DFT results

yttrium phosphate (Cmcm) by DFT (r2SCAN) => mean Bader basin volume (Y) 12.3 Å³, mean Bader basin volume (P) 2.7 Å³, mean Bader basin volume (O) 14.4 Å³
Ba₁₁(CN₂)₂N₆ (P4₂/mnm) by DFT (r2SCAN) => mean Bader basin volume (Ba) 28.6 Å³, mean Bader basin volume (C) 7.4 Å³, mean Bader basin volume (N) 21.3 Å³
C₂₄H₄₆Cl₂P₂Pd (P1̄) by r2SCAN+rVV10 => mean Bader basin volume (Pd) 20.2 Å³, mean Bader basin volume (C) 8.6 Å³, mean Bader basin volume (P) 9.9 Å³, mean Bader basin volume (H) 6.7 Å³, mean Bader basin volume (Cl) 31.7 Å³
Ti4SnC2Te (P-6m2) by DFT (r2SCAN) => mean Bader basin volume (Ti) 9.8 Å³, mean Bader basin volume (Sn) 27.3 Å³, mean Bader basin volume (C) 14.4 Å³, mean Bader basin volume (Te) 25.2 Å³
C20H36BrCuN4 (I-4m2) by r2SCAN+rVV10 => mean Bader basin volume (N) 18.0 Å³, mean Bader basin volume (H) 7.0 Å³, mean Bader basin volume (Cu) 13.9 Å³, mean Bader basin volume (C) 9.9 Å³, mean Bader basin volume (Br) 40.3 Å³
PbCd3(CO3)4 (R32) by DFT (r2SCAN) => mean Bader basin volume (Pb) 21.2 Å³, mean Bader basin volume (Cd) 14.7 Å³, mean Bader basin volume (C) 3.2 Å³, mean Bader basin volume (O) 14.3 Å³
HfTiSe4 (P2/m) by r2SCAN+rVV10 => mean Bader basin volume (Hf) 12.9 Å³, mean Bader basin volume (Ti) 9.7 Å³, mean Bader basin volume (Se) 29.9 Å³
PaHBr6 (P-1) by r2SCAN+rVV10 => mean Bader basin volume (Pa) 19.1 Å³, mean Bader basin volume (H) 3.7 Å³, mean Bader basin volume (Br) 38.0 Å³
BaCuIn3 (I4mm) by DFT (r2SCAN) => mean Bader basin volume (Ba) 27.9 Å³, mean Bader basin volume (Cu) 20.3 Å³, mean Bader basin volume (In) 27.9 Å³
Na₃Cr₂PaSe₆ (C2/m) by DFT (r2SCAN) => mean Bader basin volume (Na) 9.5 Å³, mean Bader basin volume (Cr) 12.2 Å³, mean Bader basin volume (Pa) 20.1 Å³, mean Bader basin volume (Se) 33.8 Å³
KSn₄(PO₄)₃ (R3c) by DFT (r2SCAN) => mean Bader basin volume (K) 17.6 Å³, mean Bader basin volume (Sn) 27.7 Å³, mean Bader basin volume (P) 2.8 Å³, mean Bader basin volume (O) 17.0 Å³
FeNi₁₅Zn₄ (P4/mmm) by DFT (r2SCAN) => mean Bader basin volume (Fe) 10.0 Å³, mean Bader basin volume (Ni) 11.2 Å³, mean Bader basin volume (Zn) 10.4 Å³